First-principles data

At the PBE level, YRu₄B₄ in P4₂/n, no. 86 shows a unit-cell volume (Z = 2) of 223.6 Å³.
According to r2SCAN+rVV10, ZrRu₂O₇ in Cmmm, no. 65 has a unit-cell volume (Z = 2) of 249.8 Å³.
According to HISS, InBiS₄ in P2/c, no. 13 has a unit-cell volume (12 atoms) of 291.0 Å³ and a volume per atom of 24.25 Å³.
At the r2SCAN+D4 level, Ba₂CaGaO in P4/mmm, no. 123 shows a unit-cell volume of 143.4 Å³, a number of atoms in the cell of 5 and a volume per atom of 28.67 Å³.
According to r2SCAN+D4, Cs4AuBr3 in Cmmm has a unit-cell volume of 769.3 Å³, a number of atoms in the cell of 16 and a volume per atom of 48.08 Å³.
At the optB88-vdW level, 3R-NbSe₂ shows a unit-cell volume (hexagonal axes) of 207.3 Å³ and a number of atoms in the cell of 9.
At the rigid-ion Morse (force field) level, GeTiO₄ in Cmmm, no. 65 shows a unit-cell volume (12 atoms) of 119.1 Å³ and a volume per atom of 9.925 Å³.
According to r2SCAN, BiGaO₃ in Cm, no. 8 has a unit-cell volume (10 atoms) of 130.7 Å³.
At the PBEsol level, CaBiBS₄ in C2/m, no. 12 shows a unit-cell volume of 628.7 Å³ and a number of atoms in the cell of 28.
According to LDA, CaFeSi₂O₆ hedenbergite has a unit-cell volume (40 atoms) of 424.4 Å³ and a volume per atom of 10.61 Å³.
At the PET-OMat-S (machine-learned potential) level, PdNi4 in C2/m shows a unit-cell volume of 117.7 Å³, a number of atoms in the cell of 10 and a volume per atom of 11.77 Å³.
At the r2SCAN level, Be6Nb2VN9 in P1 shows a unit-cell volume of 168.7 Å³ and a number of formula units Z of 1.
At the r2SCAN+rVV10 level, AcHgTl in P63mc shows a unit-cell volume of 180.2 Å³ and a number of atoms in the cell of 6.
At the PBEsol level, Sr₃CoC₃P₂N in Pm, no. 6 shows a unit-cell volume (Z = 2) of 398.5 Å³.
According to PBE+D3(BJ), SnPt2Se6 in P-3m1 has a unit-cell volume (9 atoms) of 194.7 Å³.
At the PBEsol level, Ag₂HgGeTe₄ in Pmn2₁, no. 31 shows a unit-cell volume (16 atoms) of 499.3 Å³ and a volume per atom of 31.21 Å³.